Computed values

We ran DFT-r2SCAN on V2WRu in P4/mmm and found that its interband part of Im ε(ω) at a photon energy of 3 eV is 24 and its interband part of Im ε(ω) at a photon energy of 5 eV is 14.
When BaNi2P4 in I4/mmm is calculated with DFT-r2SCAN, the g(E_F) is 0.37 per eV per atom.